DFT results

With r²SCAN, we obtain for La23PdAl72 (P-6m2) a volume of the conventional unit cell (96 atoms) of 2126 Å³.
Calculations on Al3Au5 (Cmmm, No. 65) with r2SCAN+SOC yield a conventional cell volume of 261.0 Å³ and a number of atoms in the cell of 16.
With GGA-PBEsol, we obtain for WTa4C5 (R-3m, No. 166) a cell volume V (hexagonal axes) of 324.6 Å³, a number of formula units Z of 3 and a volume per atom of 10.82 Å³.
Calculations on Hf4CN3 (R-3m, No. 166) with GGA-PBEsol yield a unit-cell volume (hexagonal axes, 24 atoms) of 277.4 Å³.
Calculations on VGeSn (Fdd2, No. 43) with SevenNet-l3i5 (machine-learned potential) yield a unit-cell volume of 428.0 Å³ and a number of atoms in the cell of 24.
With GGA-PBE, we obtain for SiGe7 (R3, No. 146) a volume of the conventional unit cell (hexagonal axes) of 515.1 Å³ and a number of formula units Z of 3.
Calculations on GaBr2 (C2/m, No. 12) with rVV10 (remark: doubtful: it relaxed to a cell whose proportions differ from the given one's by over 8%) yield a cell volume V (12 atoms) of 385.4 Å³ and a volume per atom of 32.11 Å³.
Calculations on BaIn2 (P63/mmc) with GGA-PBEsol yield a conventional cell volume of 188.9 Å³ and a number of formula units Z of 2.
Calculations on LiNaBi2Te4 (P2/m) with SevenNet-l3i5 (machine-learned potential) yield a conventional cell volume of 256.0 Å³, a number of formula units Z of 1 and a volume per atom of 31.99 Å³.
With GGA-PBEsol, we obtain for Nb2C (P-3m1, No. 164) a unit cell volume (Z = 1) of 41.38 Å³.
Calculations on MoTaSSe3 (P3m1, No. 156) with rev-vdW-DF2 yield a volume of the conventional unit cell of 125.0 Å³ and a number of atoms in the cell of 6.
With GGA-PBEsol, we obtain for InLiTe2 (R3m, No. 160) a unit cell volume (hexagonal axes, Z = 3) of 381.7 Å³.